DFT results

We ran hybrid DFT (HSE06) on stannous monofluorophosphate(121) surface (space group P2₁/c, #14) (top layer 2 O, then O, from the bulk band edges) and found that its valence band maximum below the vacuum level is 7.1 eV.
When indium orthoniobate(010) surface (space group P2/c, #13) (top layer 2 O, then In, from the bulk band edges) is calculated with DFT (r2SCAN), the valence band maximum below the vacuum level is 7.2 eV.
We ran DFT (r2SCAN) on Ge(SeO₃)₂(001) surface (space group P2₁/c, #14) (top layer O, then Se, from the bulk band edges) and found that its valence band maximum below the vacuum level is 8.5 eV.
We ran DFT (r2SCAN) on BaAg₂GeS₄(100) surface (space group I222, #23) (10.0 Å film) (remark: doubtful: a label or description may not fit the structure that was computed) and found that its valence band maximum below the vacuum level is 5.3 eV.
We ran r²SCAN+rVV10 on La₃SbSe₆(021) surface (space group Cmc2₁, #36) (top layer Se, then Sb, from the bulk band edges) and found that its valence band maximum below the vacuum level is 5.2 eV.
We ran hybrid DFT (HSE06) on AgInSeS(111̄) surface (space group Cc, #9) (top layer Se, then In, from the bulk band edges) and found that its valence band maximum below the vacuum level is 6.1 eV.
We ran DFT (r2SCAN) on lithium yttrium double tungstate(011) surface (space group P2/c, #13) (top layer half a layer of Li₂O₂, then O, from the bulk band edges) and found that its valence band maximum below the vacuum level is 8.0 eV.
When L-antimony(III) oxide fluoride(102) surface (top layer Sb, then F, O (out of OF), half a layer of Sb and OF, from the bulk band edges) is calculated with hybrid DFT (HSE06), the valence band maximum below the vacuum level is 5.7 eV.
When a 2D slab of PbAt₂ (two layers, parallel, At over a deeper At) is calculated with rev-vdW-DF2, the valence band maximum below the vacuum level is 5.9 eV.
We ran DFT (r2SCAN) on ordered Ba₀.₅Sr₀.₅CuO₂(100) surface (space group Amm2, #38) (top layer SrCuO₂, then BaCuO₂, from the bulk band edges) and found that its valence band maximum below the vacuum level is 4.1 eV.
We ran DFT (r2SCAN) on Cu₂Nb₈O₂₁(110) surface (space group C2/m, #12) (top layer O, then O and CuNb, from the bulk band edges) and found that its valence band maximum below the vacuum level is 5.6 eV.
When the (001) surface of KNd2CuS4 (space group Cmcm) (ending in KCuS over S, from the bulk band edges) is calculated with DFT (r2SCAN) (remark: 4f levels left out), the valence band maximum below the vacuum level is 4.7 eV.
We ran hybrid DFT (HSE06) on Gd₅V₂O₁₂(100) surface (space group C2, #5) (top layer 2 Gd, then 4 O, from the bulk band edges) and found that its valence band maximum below the vacuum level is 3.9 eV.
We ran BEEF-vdW on the (100) surface of CdHgSSe (space group Pmn21) (4.2 Å film) and found that its valence band maximum below the vacuum level is 6.0 eV.
When the (10-10) surface of HgCdTe2 (space group P3m1) (ending in HgTe over CdTe, from the bulk band edges) is calculated with hybrid DFT (HSE06), the valence band maximum below the vacuum level is 5.5 eV.
We ran DFT (r2SCAN) on the (11-20) surface of Zn3TeO6 (space group R-3) and found that its valence band maximum below the vacuum level is 6.7 eV.
When orthorhombic zinc germanium dinitride(110) surface is calculated with DFT (r2SCAN), the valence band maximum below the vacuum level is 5.1 eV.
We ran DFT (r2SCAN) on calcium scandium oxide(001) surface (space group Pnma, #62) and found that its valence band maximum below the vacuum level is 6.0 eV.
When Na₂Cu₂Si₄O₁₁(001) surface (space group P1̄, #2) (top layer O, then Cu, from the bulk band edges) is calculated with hybrid DFT (HSE06), the valence band maximum below the vacuum level is 7.5 eV.
When the (100) surface of ZnP2 (space group Pna21) (4.6 Å film) is calculated with HISS, the valence band maximum below the vacuum level is 5.6 eV.
We ran DFT (r2SCAN) on yttrium dioxycarbonate(110) surface (space group Cmcm, #63) and found that its valence band maximum below the vacuum level is 6.7 eV.
We ran hybrid DFT (HSE06) on the (010) surface of Mg2MnTe3 (space group Cc) (ending in Mg2Te2 over MgMnTe2, from the bulk band edges) and found that its valence band maximum below the vacuum level is 6.2 eV.
When double perovskite barium indium niobate(110) surface (top layer 2 O, then Ba₂InNbO₂, from the bulk band edges) is calculated with DFT (r2SCAN), the valence band maximum below the vacuum level is 6.3 eV.
We ran hybrid DFT (HSE06) on ordered Mg₀.₂₅Cd₀.₂₅Zn₀.₅S(110) surface (space group I4̄2m, #121) (top layer Zn₂S₂, then MgCdS₂, from the bulk band edges) and found that its valence band maximum below the vacuum level is 7.1 eV.
We ran DFT (r2SCAN) on Gd₂Ti₄O₁₁(100) surface (space group C2/c, #15) (top layer O, then Gd, from the bulk band edges) and found that its valence band maximum below the vacuum level is 7.0 eV.
We ran hybrid DFT (HSE06) on Al₅C₃N(101̄0) surface (space group P6₃/mmc, #194) (top layer Al₃C₂, then Al₄C₂N₂, from the bulk band edges) and found that its valence band maximum below the vacuum level is 5.1 eV.
We ran DFT (r2SCAN) on the (111) surface of Zn3N2 (space group Ia-3) (ending in 3 Zn over 6 Zn, 3 Zn and 6 N, from the bulk band edges) and found that its valence band maximum below the vacuum level is 4.0 eV.
When silver gallium ditelluride(010) surface (space group P2₁/c, #14) (12.2 Å film) is calculated with SOGGA, the valence band maximum below the vacuum level is 5.1 eV.
We ran r²SCAN+rVV10 on ordered GeTe₀.₇₅S₀.₂₅(010) surface (space group P2/c, #13) (top layer Te, then Ge₂S, from the bulk band edges) and found that its valence band maximum below the vacuum level is 4.6 eV.
When the (102) surface of PrZnSbO (space group P4/nmm) (ending in ZnO over Sb, from the bulk band edges) is calculated with DFT (r2SCAN) (remark: 4f levels left out), the valence band maximum below the vacuum level is 3.8 eV.
We ran hybrid DFT (HSE06) on C₈H₁₆FeN₄Na₂O₄S₂(101̄) surface (space group P2₁/c, #14) (top layer 2 H (out of 3 H), then CH, half a layer of H₆O₄N₂, S, CN, C₂H, 3 H, Na₂Fe, H (out of 3 H) and CH, from the bulk band edges) and found that its valence band maximum below the vacuum level is 6.1 eV.
When LiErO₂(001) surface (space group I4₁/amd, #141) (top layer O, then LiEr, from the bulk band edges) is calculated with DFT (r2SCAN) (remark: 4f levels left out), the valence band maximum below the vacuum level is 4.6 eV.